{"formula": "trigonal Hg3BeMg2Te6", "sg": "P3m1, #156", "xc": "r²SCAN", "lowest zone-center optical phonon frequency (negative if imaginary) [cm-1]": 15.70, "κ_L (⊥ c, 300 K) [W m⁻¹ K⁻¹]": 0.929}
{"formula": "SrNiAuZn", "sg": "R3m", "xc": "HSE06", "lowest zone-center optical phonon frequency (negative if imaginary) [cm-1]": 71.66}
{"formula": "trigonal Zn3Hg2MgTe6", "sg": "P3m1, #156", "xc": "PBEsol", "lowest zone-center optical phonon frequency (negative if imaginary) [cm-1]": 16.44, "average κ_L at 300 K [W m⁻¹ K⁻¹]": 1.902, "κ_L (⊥ c, 300 K) [W m⁻¹ K⁻¹]": 2.255, "isotropic average of the lattice thermal conductivity tensor at 300 K in the absence of isotopic disorder [W m⁻¹ K⁻¹]": 1.927}
{"formula": "tetragonal In3BN2P2", "sg": "P-4m2, #115", "case": "(001) in-plane biaxial strain of +1.5%", "xc": "PET-OMAD-S (machine-learned potential)", "lowest zone-center optical phonon frequency (negative if imaginary) [cm-1]": 74.94}
{"formula": "orthorhombic Bi2CdCa2", "sg": "Cmc2_1, #36", "case": "constrained to the Sr2CdBi2 lattice", "xc": "r²SCAN", "lowest zone-center optical phonon frequency (negative if imaginary) [cm-1]": 36.71}
{"formula": "trigonal CuLaS2", "sg": "P3m1, #156", "case": "shear strain of +1.5% between the [0001] and [1-100] directions", "xc": "HISS", "lowest zone-center optical phonon frequency (negative if imaginary) [cm-1]": 28.44}
{"formula": "cubic Al3W", "sg": "Pm-3m, #221", "case": "constrained to the TiAl3 lattice", "xc": "r²SCAN", "lowest zone-center optical phonon frequency (negative if imaginary) [cm-1]": 183.5}
{"formula": "Au2CdSiS4", "sg": "Pmn21", "xc": "PET-MAD-S 1.6 (machine-learned potential)", "lowest zone-center optical phonon frequency (negative if imaginary) [cm-1]": 31.50}
{"formula": "rhombohedral Pb5S4Te", "sg": "R-3m, #166", "case": "(11-20) in-plane biaxial strain of -1%", "xc": "PET-OMat-S (machine-learned potential)", "lowest zone-center optical phonon frequency (negative if imaginary) [cm-1]": 15.06}
{"formula": "cubic aluminum arsenate", "sg": "F-43m, #216", "xc": "PBE0-1/3", "lowest zone-center optical phonon frequency (negative if imaginary) [cm-1]": -102.9}
{"formula": "rhombohedral SnPdAu2", "sg": "R3m, #160", "xc": "PBEsol", "lowest zone-center optical phonon frequency (negative if imaginary) [cm-1]": 73.47}
{"formula": "trigonal HgCdS2", "sg": "P3m1, #156", "xc": "r²SCAN", "lowest zone-center optical phonon frequency (negative if imaginary) [cm-1]": 21.57}
{"formula": "rhombohedral CdRh3La2", "sg": "R-3m, #166", "xc": "PBEsol", "lowest zone-center optical phonon frequency (negative if imaginary) [cm-1]": 44.37}
{"formula": "antiperovskite ZnMn3N", "sg": "Pm-3m, #221", "xc": "PBEsol", "lowest zone-center optical phonon frequency (negative if imaginary) [cm-1]": 157.0}
{"formula": "Zr2PdAs3", "sg": "P-4m2", "xc": "PBEsol", "lowest zone-center optical phonon frequency (negative if imaginary) [cm-1]": 64.65}
{"formula": "trigonal CdBaO2", "sg": "P3_121, #152", "xc": "PET-OMat-S (machine-learned potential)", "lowest zone-center optical phonon frequency (negative if imaginary) [cm-1]": 20.01}
{"formula": "ilmenite-type MgGeO3", "sg": "R-3", "case": "-3% biaxial strain in the (10-10) plane", "xc": "r²SCAN", "lowest zone-center optical phonon frequency (negative if imaginary) [cm-1]": 212.6}
{"formula": "rhombohedral TlAg2NaCl6", "sg": "R3, #146", "xc": "PET-OMat-S (machine-learned potential)", "lowest zone-center optical phonon frequency (negative if imaginary) [cm-1]": 26.53}
{"formula": "orthorhombic AlGaIn2Sb4", "sg": "Pmm2, #25", "xc": "r²SCAN", "lowest zone-center optical phonon frequency (negative if imaginary) [cm-1]": 37.88, "average κ_L at 300 K [W m⁻¹ K⁻¹]": 12.38, "isotropic average of the lattice thermal conductivity tensor at 300 K in the absence of isotopic disorder [W m⁻¹ K⁻¹]": 12.49}
{"formula": "TiCoGe", "sg": "P63/mmc", "xc": "r²SCAN", "lowest zone-center optical phonon frequency (negative if imaginary) [cm-1]": 54.52}
{"formula": "SnGeSi2O8", "sg": "Immm", "xc": "r²SCAN", "lowest zone-center optical phonon frequency (negative if imaginary) [cm-1]": 142.6}
{"formula": "tetragonal SnMg2Se4", "sg": "I-42m, #121", "xc": "PET-OMat-S (machine-learned potential)", "lowest zone-center optical phonon frequency (negative if imaginary) [cm-1]": 63.85}
{"formula": "orthorhombic W2Pd2TiHf", "sg": "Imm2, #44", "case": "+2.25% axial strain in the [010] direction", "xc": "HSE06", "lowest zone-center optical phonon frequency (negative if imaginary) [cm-1]": -37.25}
{"formula": "rhombohedral Zn3Hg4Se2Te5", "sg": "R3m, #160", "case": "(11-20) in-plane biaxial strain of +0.8%", "xc": "PET-OMAD-S (machine-learned potential)", "lowest zone-center optical phonon frequency (negative if imaginary) [cm-1]": 14.68}
{"formula": "orthorhombic Pb2HfGeO8", "sg": "Imm2, #44", "xc": "PET-OMat-S+D3(BJ) (machine-learned potential)", "lowest zone-center optical phonon frequency (negative if imaginary) [cm-1]": 51.21, "average κ_L at 300 K [W m⁻¹ K⁻¹]": 7.332, "isotropic average of the lattice thermal conductivity tensor at 300 K in the absence of isotopic disorder [W m⁻¹ K⁻¹]": 7.361}
{"formula": "tetragonal Cd4SbAsBr2", "sg": "I-4, #82", "xc": "HSE06", "lowest zone-center optical phonon frequency (negative if imaginary) [cm-1]": 23.96}
{"formula": "hexagonal Al2PtZr6", "sg": "P-62m, #189", "xc": "r²SCAN", "lowest zone-center optical phonon frequency (negative if imaginary) [cm-1]": 92.41}
{"formula": "Ca2MgPAs", "sg": "Cmc21", "xc": "r²SCAN", "lowest zone-center optical phonon frequency (negative if imaginary) [cm-1]": 100.0, "direction-averaged optical dielectric constant": 7.419, "mean long-wavelength refractive index": 2.724}
{"formula": "SrPt5", "sg": "P6/mmm", "case": "+2.4% biaxial strain in the (10-10) plane, other dimensions held", "xc": "HSE06", "lowest zone-center optical phonon frequency (negative if imaginary) [cm-1]": 53.42}
{"formula": "monoclinic NbTiSe4", "sg": "P2/m, #10", "case": "(001) in-plane biaxial strain of -2%", "xc": "r²SCAN+D3(BJ)", "lowest zone-center optical phonon frequency (negative if imaginary) [cm-1]": 113.5}
{"formula": "rhombohedral Ga2TeSe", "sg": "R3m, #160", "xc": "rev-vdW-DF2", "lowest zone-center optical phonon frequency (negative if imaginary) [cm-1]": 50.02}
{"formula": "hexagonal ZnCaOTe", "sg": "P6_3mc, #186", "xc": "PET-OMAD-S (machine-learned potential)", "lowest zone-center optical phonon frequency (negative if imaginary) [cm-1]": 46.67, "average κ_L at 300 K [W m⁻¹ K⁻¹]": 3.569, "κ_L (⊥ c, 300 K) [W m⁻¹ K⁻¹]": 4.232, "c-axis κ_lat at 300 K [W m⁻¹ K⁻¹]": 2.242, "isotropic average of the lattice thermal conductivity tensor at 300 K in the absence of isotopic disorder [W m⁻¹ K⁻¹]": 3.633}